Q: What does rev-vdW-DF2 give for W3MoSe5Te3 (space group P3m1)?
A: The volume of the unit cell is 267.7 Å³ and the number of formula units Z is 1.

Task: estimate the RPBE result for Lu5Si3 (space group P6_3/mcm).
Answer: volume of the unit cell 369.6 Å³, number of atoms in the cell 16 and volume per atom 23.10 Å³

Task: estimate the rVV10 result for WTe2 (space group P-6m2).
Answer: volume of the unit cell (Z = 3) 246.3 Å³ and volume per atom 27.37 Å³

Task: estimate the DFT (r2SCAN) result for Fe3Au4 (space group I4/mmm).
Answer: volume of the unit cell 215.3 Å³ and number of formula units Z 2

Task: estimate the rMS-RPBEl result for Ti2Bi (space group I4/mmm).
Answer: volume of the unit cell 243.6 Å³ and number of atoms in the cell 12

Task: estimate the DFT (r2SCAN) result for TiSn3S6Se2 (space group R-3m).
Answer: volume of the unit cell (hexagonal axes) 857.3 Å³ and number of atoms in the cell 36

Task: estimate the r²SCAN+rVV10 result for Au2RuO5 (space group Imma).
Answer: volume of the unit cell (Z = 4) 457.6 Å³

Task: estimate the r²SCAN+rVV10 result for Cr2IrSe5 (space group P-1).
Answer: volume of the unit cell (Z = 2) 319.8 Å³

Task: estimate the r²SCAN-L result for In2SbGaAlAs5 (space group Cm).
Answer: volume of the unit cell 539.7 Å³, number of formula units Z 2 and volume per atom 26.98 Å³

Q: What does PBE+D3(BJ) give for MgSnO2 (space group Pm)?
A: The volume of the unit cell is 203.5 Å³, the number of formula units Z is 3 and the volume per atom is 16.96 Å³.

Task: estimate the DFT (r2SCAN) result for Y9HgTaMo5O32 (space group P2).
Answer: volume of the unit cell (48 atoms) 609.1 Å³

Task: estimate the DFT (r2SCAN) result for CdInSbTe (space group R3m).
Answer: volume of the unit cell (hexagonal axes) 423.5 Å³ and number of formula units Z 3

Q: What does hybrid DFT (HSE06) give for NaLi2Rh3Se6 (space group R-3)?
A: The volume of the unit cell (hexagonal axes, 36 atoms) is 678.4 Å³ and the volume per atom is 18.84 Å³.

Task: estimate the MS-PBEl result for InAl4N2As3 (space group I-4m2).
Answer: volume of the unit cell (Z = 2) 358.8 Å³ and volume per atom 17.94 Å³

Task: estimate the hybrid DFT (HSE06) result for In2STe2 (space group Imm2).
Answer: volume of the unit cell 343.0 Å³ and number of formula units Z 2

Q: What does r²SCAN+rVV10 give for NaLuO2 (space group C2/c)?
A: The volume of the unit cell is 404.2 Å³ and the number of atoms in the cell is 32.